Stillinger-Weber (force field) predicts that CdHgSeTe [Pmc21] has a unit cell volume of 246.1 Å³ and a number of atoms in the cell of 8. GGA-PBEsol gives SrNi2Ag3 [P6/mmm, #191] a volume of the unit cell (Z = 1) of 107.6 Å³ and a volume per atom of 17.94 Å³. r²SCAN predicts that TiRe [Pm-3m, #221] has a unit cell volume of 29.90 Å³, a number of formula units Z of 1 and a volume per atom of 14.95 Å³. BEEF-vdW gives SnAs2Te4 [C2/m] a volume of the conventional unit cell (Z = 2) of 434.6 Å³. GGA-PBEsol predicts that Al3PO7 [R3m, #160] has a volume of the unit cell (hexagonal axes) of 336.5 Å³ and a number of formula units Z of 3. GGA-PBEsol gives Sc6InAlN8 [P-42m, #111] a unit cell volume (16 atoms) of 221.9 Å³ and a volume per atom of 13.87 Å³. LDA gives SnZnSSe [R3m] a unit-cell volume (hexagonal axes) of 291.3 Å³ and a number of atoms in the cell of 12. MACE-MPA-0 (machine-learned potential) gives fergusonite YTaO4 [C2/c, #15] a conventional cell volume (24 atoms) of 303.9 Å³ and a volume per atom of 12.66 Å³. r2SCAN-L gives Ir2Ni2GeSi [P4mm] a unit cell volume of 77.66 Å³ and a number of formula units Z of 1. rVV10 gives Hf2NbAs [P4/mmm, #123] a volume of the unit cell (Z = 1) of 78.42 Å³. GGA-PBE predicts that TaSbO5 [Pmc21, #26] has a unit cell volume of 226.7 Å³ and a number of atoms in the cell of 14. r2SCAN+SOC predicts that Mg2Ru2P [P4/mbm, #127] has a conventional cell volume (10 atoms) of 156.5 Å³. r2SCAN+rVV10 predicts that Y2TaTe5 [P-1, #2] has a cell volume of 2061 Å³ and a number of formula units Z of 8. r²SCAN gives Pd2B [I41/amd, #141] a unit cell volume (Z = 4) of 158.3 Å³. r2SCAN+rVV10 predicts that Hg4MnS5 [R3m, #160] has a cell volume (hexagonal axes, 30 atoms) of 740.4 Å³. PET-OMat-S (machine-learned potential) gives PtPd2NiGe4 [Pm, #6] a volume of the conventional unit cell of 128.1 Å³, a number of atoms in the cell of 8 and a volume per atom of 16.01 Å³. GGA-PBEsol gives AlVGe [P4/nmm, #129] a volume of the conventional unit cell (6 atoms) of 91.01 Å³ and a volume per atom of 15.17 Å³. GGA-PBEsol predicts that Li6Au2IBr3 [C2] has a volume of the conventional unit cell of 488.5 Å³ and a number of formula units Z of 2. r²SCAN gives Mn3FeGe2 [Ibam, #72] a unit-cell volume of 349.7 Å³ and a number of formula units Z of 4. r2SCAN+rVV10 gives Ta2NbS6 [P-31m, #162] a unit-cell volume of 175.3 Å³ and a number of formula units Z of 1. GGA-PBE predicts that ScYO3 [P3m1, #156] has a cell volume (Z = 1) of 62.99 Å³. r²SCAN gives LaRh2GaSi [I4mm, #107] a unit cell volume (Z = 2) of 182.6 Å³. r²SCAN gives Y2Cu3Au [Imm2, #44] a cell volume V (12 atoms) of 234.5 Å³. r²SCAN gives Ti3MnCo4 [R-3m, #166] a conventional cell volume (hexagonal axes, Z = 3) of 310.6 Å³ and a volume per atom of 12.94 Å³.